1. Lu4ScGaAl2O12 (R3, No. 146): MACE-MPA-0 (machine-learned potential) unit cell volume (hexagonal axes, Z = 3) 700.3 Å³, volume per atom 11.67 Å³
2. Ga2Al3As4P (R3m): PBE cell volume (hexagonal axes) 691.5 Å³, number of formula units Z 3
3. ScZr3Al2 (P-4m2, No. 115): PBEsol cell volume 124.9 Å³, number of atoms in the cell 6
4. La2CuAgPt4Zn4 (P2/m): HSE06 unit cell volume (12 atoms) 218.1 Å³, volume per atom 18.17 Å³
5. LiH (Fm-3m): PBE cell volume V 63.93 Å³, number of formula units Z 4, volume per atom 7.991 Å³
6. ZnRh2O5 (Pmn21, No. 31): r2SCAN unit cell volume 341.4 Å³, number of formula units Z 4
7. Sr2PtO3 (Immm, No. 71): r2SCAN cell volume 183.0 Å³, number of atoms in the cell 12
8. antiperovskite Ti3AlN: PBEsol volume of the conventional unit cell 68.27 Å³, number of atoms in the cell 5